With GGA-PBEsol, we obtain for B$_{5}$P$_{2}$AsBiSb (P1) a cell volume of 145.1 Å³, a number of atoms in the cell of 10 and a volume per atom of 14.51 Å³.